We ran PBE+U on KNaVF5 [No. 63] (remark: another spin order may be lower) and found that its total magnetic moment is 2.0 μB per formula unit.